DFT results

compound, symmetry, system, method, remark, result
C10H8MnN14, #2, -, r2SCAN+rVV10, -, EFG Vzz (Mn) -1.69 ×10²¹ V/m²; EFG asymmetry parameter η at the Mn site 0.87; magnitude of the Mn quadrupole coupling constant 13.5 MHz; maximum manganese nuclear quadrupole resonance (NQR) frequency 3.64 MHz
TiPtGa, #194, "neutral vacancy on the Ga sublattice (V_Ga), μ_Ga at the Ga-rich limit", r2SCAN meta-GGA, -, formation energy before geometry optimization 2.69 eV; change in total magnetization 1.7 Bohr magnetons
Mg5Au2, #72, -, r2SCAN meta-GGA, -, DOS at EF 0.35 per eV per atom
Ba2HfTaS6, #166, -, HSE06 hybrid DFT, -, calculated band gap Eg 0.2 eV
amorphous Tm0.8Y0.2O1.5/GaN interface, -, -, r2SCAN with hybrid band edges, a learned potential made the glass; 4f levels left out, valence-band edge of GaN above that of Tm0.8Y0.2O1.5 1.368 eV
MgTi2O4, Fd-3m, -, HSE06 hybrid DFT, -, volume 11 Å³ per atom
Rb2SrOs2O7, #139, -, r2SCAN meta-GGA, -, Os spin moment magnitude (with SOC) 0.98 Bohr magnetons
C12H12CdI2N2, C2/c, -, r2SCAN+rVV10, -, E above hull 145 meV/atom; E_coh per atom 4.76 eV per atom; theoretical density 2.61 g/cm^3; E_form (SOC) -0.121 eV per atom
LiVPt6, #123, -, r2SCAN meta-GGA, -, PDOS(EF) of vanadium 3d orbitals per eV per atom of V 1.35; PDOS(EF) of platinum 5d orbitals per eV per atom of Pt 0.81
Sr3PtP4, Immm, -, r2SCAN meta-GGA, -, interband part of Im ε(ω) at a photon energy of 3 eV 6.9; interband part of Im ε(ω) at a photon energy of 5 eV 9.5
CaPdZn2, #62, -, r2SCAN meta-GGA, -, magnitude of the Pd quadrupole coupling constant 171 MHz; maximum palladium nuclear quadrupole resonance (NQR) frequency 50.6 MHz; EFG Vzz (Zn) 7.31 ×10²¹ V/m²; EFG asymmetry parameter η at the Zn site 0.57; magnitude of the Zn quadrupole coupling constant 21.6 MHz; maximum zinc nuclear quadrupole resonance (NQR) frequency 6.12 MHz
V5Sb(PO4)6, #1, -, r2SCAN+U, -, net spin moment with SOC 2.00 μB per formula unit
m-hafnium(IV) oxide, -, In–Si complex (In_Hf–Si_Hf), r2SCAN meta-GGA, some electrons of In_Hf–Si_Hf(-2) may be the host's own; some electrons of In_Hf–Si_Hf(-3) may be the host's own, transition level ε(2−/3−) measured from the VBM 4.59 eV
Cu3Mg(OH)6Cl2, P-3m1, at 300 K, r2SCAN+rVV10, -, median heat-carrier speed in the most thermally conductive direction 2.5 km s⁻¹; τ_median of heat carriers along the axis of largest κ 8.3 ps
C10H6N2S3, #4, -, r2SCAN+rVV10, -, m*_DOS (electrons) 5.7 m0; CB effective density of states at 300 K 3.4e+20 cm^-3; energy separation between the two lowest conduction bands 0.00 eV; mh* 4.0 m0; hole density-of-states effective mass 6.9 m0; valence band effective density of states Nv at 300 K 4.5e+20 cm^-3
Pt(111) coating on Zr-terminated SrZrO3(010), -, -, r2SCAN+rVV10 with HSE06 band edges, -, Ec − EF at the interface 2.95 eV
NaAc(CO3)2, #26, -, r2SCAN meta-GGA, -, formation energy -2.3 eV per atom
HgSn2Se3, I4/mmm, -, PET-OMat-S (machine-learned potential), -, volume 27 Å³ per atom
LaMgGa3, #119, -, r2SCAN meta-GGA, -, PDOS(EF) of lanthanum 5d orbitals per eV per atom of La 0.88; PDOS(EF) of lanthanum 4f orbitals per eV per atom of La 0.16; PDOS(EF) of gallium 4s orbitals per eV per atom of Ga 0.11; PDOS(EF) of gallium 4p orbitals per eV per atom of Ga 0.25
C12H12N6O8, P21/c, -, r2SCAN+rVV10, -, calculated band gap Eg 2.7 eV
Hf2Ni6Ga, P-3m1, -, r2SCAN meta-GGA, -, spectral extent of optical hyperbolicity 0.00 eV; average imaginary part of the interband relative permittivity (800–2500 nm) 43
rock-salt GaTe, Fm-3m, -, r2SCAN meta-GGA, -, modulus of rigidity 23 GPa; modulus of elasticity 61 GPa
Zn3Al2, #166, -, r2SCAN meta-GGA, -, free-carrier plasma energy without interband screening 9.70 eV; smallest eigenvalue of the unscreened plasma frequency tensor 9.00 eV; lowest plasmon energy ħω_pl 14.04 eV; −ε1/ε2 at 633 nm 1.2; solar absorptance αs (opaque) 14 %; fraction of daylight transmitted by a 10-nm-thick film 10 %
C16H16N2O4S, P21, -, r2SCAN+rVV10, -, mean Bader charge on carbon atoms 0.09 e; mean Bader charge on hydrogen atoms 0.10 e; mean Bader charge on oxygen atoms -0.90 e; mean Bader charge on nitrogen atoms -0.47 e; mean Bader charge on sulfur atoms 1.38 e